{"compound": "YCu2Si2", "space_group": "I4/mmm", "method": "r2SCAN", "heat capacity at 50 K and constant volume [J/(mol K)]": 24.5, "heat capacity at 100 K and constant volume [J/(mol K)]": 64.0, "heat capacity at 200 K and constant volume [J/(mol K)]": 100.0, "heat capacity at 298 K and constant volume [J/(mol K)]": 112.0, "heat capacity at 600 K and constant volume [J/(mol K)]": 121.5, "heat capacity at 1000 K and constant volume [J/(mol K)]": 123.5}
{"compound": "cubic HfFeRhAl", "space_group": "F4̄3m, cubic", "method": "r2SCAN", "heat capacity at 50 K and constant volume [J/(mol K)]": 15.6, "heat capacity at 100 K and constant volume [J/(mol K)]": 50.4, "heat capacity at 200 K and constant volume [J/(mol K)]": 82.0, "heat capacity at 298 K and constant volume [J/(mol K)]": 90.8, "heat capacity at 600 K and constant volume [J/(mol K)]": 97.6, "heat capacity at 1000 K and constant volume [J/(mol K)]": 98.8}
{"compound": "orthorhombic MgMn₂V₂O₈", "space_group": "Amm2, orthorhombic", "method": "r2SCAN+U", "vibrational contribution to the entropy at 50 K [J/(mol K)]": 16, "vibrational contribution to the entropy at 100 K [J/(mol K)]": 62, "vibrational contribution to the entropy at 200 K [J/(mol K)]": 168, "vibrational contribution to the entropy at 298 K [J/(mol K)]": 255, "vibrational contribution to the entropy at 600 K [J/(mol K)]": 446, "vibrational contribution to the entropy at 1000 K [J/(mol K)]": 602}
{"compound": "cubic MgLa₂Al", "space_group": "Fm3̄m, cubic", "method": "LDA", "lowest ω_opt(Γ) (< 0 if imaginary) [cm^-1]": 125.2, "average linear CTE at 300 K [10⁻⁶/K]": 11.24, "heat-capacity-weighted average of the mode Grüneisen parameters at 300 K": 1.055, "isobaric heat capacity at 300 K [J/(mol K)]": 98.60, "standard entropy at 298.15 K [J/(mol K)]": 159.64}
{"compound": "tetragonal YRuRh₂C", "space_group": "P4/mmm, tetragonal", "method": "r2SCAN", "energy above the hull (EAH) [meV per atom]": 38, "cohesive energy [eV atom⁻¹]": 6.21, "total DOS at the Fermi energy [per eV per atom]": 0.68, "Sommerfeld constant without mass enhancement [mJ/(mol K²)]": 8.00, "crystallographic density Dx [g/cm^3]": 9.51}
{"compound": "orthorhombic ZnTi₆N₄", "space_group": "Cmcm, orthorhombic", "method": "r2SCAN, harmonic", "lattice vibrational entropy (r2SCAN, T = 298 K) [J/(mol K)]": 190, "highest optical phonon frequency at the Gamma point calculated with r2SCAN without LO/TO splitting [cm^-1]": 616, "phonon ω_min (r2SCAN, negative if imaginary, else 0) [cm^-1]": 0, "lowest zone-center optical phonon frequency from r2SCAN (imaginary modes shown as negative) [cm^-1]": 85, "r2SCAN phonon frequency averaged over all modes [cm^-1]": 358, "zero-point energy EZP from r2SCAN phonons [meV per atom]": 66.5}
{"compound": "trigonal Ru₅Ir₂Si₂Ge₂", "space_group": "P3m1, trigonal", "method": "PBEsol+DMFT", "Sommerfeld parameter γ [mJ/(mol K²)]": 43.59}
{"compound": "CoNi4Pd", "space_group": "P4/mmm", "method": "PBEsol+DMFT", "Sommerfeld parameter γ [mJ/(mol K²)]": 134.34}
{"compound": "rhombohedral Rb₂UTe₃O₁₂", "space_group": "R3̄m, rhombohedral", "method": "r2SCAN", "energy above the hull (EAH) [meV per atom]": 17, "cohesive energy [eV atom⁻¹]": 4.42, "total DOS at the Fermi energy [per eV per atom]": 0.09, "Sommerfeld constant without mass enhancement [mJ/(mol K²)]": 3.8, "crystallographic density Dx [g/cm^3]": 5.55, "ΔEf with SOC [eV atom⁻¹]": -1.758}
{"compound": "Ca2FeNi3As4", "space_group": "P-4m2", "method": "r2SCAN", "energy above the hull (EAH) [meV per atom]": 11, "cohesive energy [eV atom⁻¹]": 4.11, "total DOS at the Fermi energy [per eV per atom]": 0.48, "Sommerfeld constant without mass enhancement [mJ/(mol K²)]": 11.4, "crystallographic density Dx [g/cm^3]": 6.16}
{"compound": "hexagonal ZnHf₄N₃", "space_group": "P6₃/mmc, hexagonal", "method": "r2SCAN", "energy above the hull (EAH) [meV per atom]": 62, "cohesive energy [eV atom⁻¹]": 6.63, "total DOS at the Fermi energy [per eV per atom]": 0.32, "Sommerfeld constant without mass enhancement [mJ/(mol K²)]": 6.08, "crystallographic density Dx [g/cm^3]": 12.61, "ΔEf with SOC [eV atom⁻¹]": -1.462}
{"compound": "orthorhombic BaCaPtAs₂", "space_group": "Cmc2₁, orthorhombic", "method": "PET-MAD, harmonic, at constant volume, on a structure that the potential relaxed and DFT didn't", "harmonic vibrational heat capacity at T = 298 K using a machine-learning force field (MLFF) [J/(mol K)]": 120.5}
{"compound": "amorphous In35Sn35Mg30 oxide", "method": "r2SCAN+rVV10", "remark": "a learned potential made the glass", "phonon contribution to the entropy at 300 K [k_B per atom]": 2.38, "zero-point energy per atom [meV per atom]": 66.3}
{"compound": "hexagonal TmAuIn", "space_group": "P6̄2m, hexagonal", "method": "r2SCAN", "remark": "4f levels left out", "energy above the hull (EAH) [meV per atom]": 0.0, "total DOS at the Fermi energy [per eV per atom]": 0.31, "Sommerfeld constant without mass enhancement [mJ/(mol K²)]": 2.19, "crystallographic density Dx [g/cm^3]": 12.11, "ΔEf with SOC [eV atom⁻¹]": -0.865}
{"compound": "orthorhombic CoRh", "space_group": "Pnma, orthorhombic", "system": "on the lattice of CoNi", "method": "PBEsol+DMFT", "Sommerfeld parameter γ [mJ/(mol K²)]": 11.316}
{"compound": "Hf3Ti2Sn", "space_group": "Cmmm", "method": "r2SCAN", "energy above the hull (EAH) [meV per atom]": 50, "cohesive energy [eV atom⁻¹]": 5.46, "total DOS at the Fermi energy [per eV per atom]": 0.54, "Sommerfeld constant without mass enhancement [mJ/(mol K²)]": 7.62, "crystallographic density Dx [g/cm^3]": 10.13, "ΔEf with SOC [eV atom⁻¹]": -0.176}